1. SnGeBi2Te5 (R3m, No. 160): LDA unit cell volume (hexagonal axes, Z = 3) 856.6 Å³
2. ZrTiS6 (Pm, No. 6): PBE+D3(BJ) cell volume V 151.9 Å³, number of formula units Z 1
3. CoAgSn8 (C222): r²SCAN cell volume 476.9 Å³, number of formula units Z 2
4. CdAlB4 (Immm, No. 71): PBEsol+D3 conventional cell volume (Z = 2) 114.6 Å³
5. LaRuCrSi2 (I-4m2): PBEsol unit cell volume 172.8 Å³, number of formula units Z 2
6. Ruddlesden-Popper Sr3Mn2O7: PET-OMat-S (machine-learned potential) unit cell volume 303.9 Å³, number of atoms in the cell 24
7. SbCN2S2F6 (P-1, No. 2): r2SCAN+rVV10 unit cell volume (Z = 2) 356.6 Å³, volume per atom 14.86 Å³
8. Ge2TeSe (Pmc21): rev-vdW-DF2 volume of the conventional unit cell 208.6 Å³, number of formula units Z 2